Simulation summary

Compound	Space group	System	Method	Phonon thermal conductivity along c at 300 K from Boltzmann transport calculations with the HSE06 hybrid functional [W/mK]	expt.
wurtzite cadmium monosulfide	-	temperature: 300	HSE	17.76	thermal conductivity = 20 W/(m K) (along c, 300 K)
Ba4OF6	P42/nmc	temperature: 300	HSE	2.75	-
Cs₂Hf₆O₁₃	C2/m	temperature: 300	HSE	4.03	-
RhNbO4	I41md	temperature: 300	HSE	9.85	-